Simulation summary

Formula, Symmetry, Functional, Remark, B/G ratio, P-wave velocity V_P [km s⁻¹], Transverse wave speed c_T [km s⁻¹], Debye sound velocity v_D [km s⁻¹], Characteristic Debye temperature Θ [K], Lower limit of lattice thermal conductivity [W/(m·K)]
C₁₂H₁₄Cl₄N₂O₂U, "P1̄, No. 2", r²SCAN+rVV10, -, 2.90, 3.26, 1.58, 1.78, 232, 0.69
W3Ni2N, P4132, DFT-r2SCAN, "metallic, and in good metals electrons carry most of the heat", 1.93, 5.96, 3.30, 3.68, 477, 1.3
BaCu₂S₂, "Pnma, No. 62", DFT-r2SCAN, -, 2.08, 4.61, 2.50, 2.79, 309, 0.74
CrMnB₄, "P6/mmm, No. 191", DFT-r2SCAN, "metallic, and in good metals electrons carry most of the heat", 1.19, 9.18, 5.78, 6.36, 952, 2.9
VCrB₃, "Cmcm, No. 63", DFT-r2SCAN, "metallic, and in good metals electrons carry most of the heat", 1.15, 10.1, 6.41, 7.05, 1040, 3.1
Ti₃Mn₂Ru, "P4/mmm, No. 123", DFT-r2SCAN, "metallic, and in good metals electrons carry most of the heat", 1.24, 5.48, 3.42, 3.77, 465, 1.2
CaAg₅SbO₆, "P3̄1c, No. 163", DFT-r2SCAN, -, 4.34, 4.56, 1.91, 2.16, 265, 0.79
K₇SrLu₂B₁₅O₃₀, "R32, No. 155", DFT-r2SCAN, -, 2.74, 5.12, 2.54, 2.85, 355, 0.99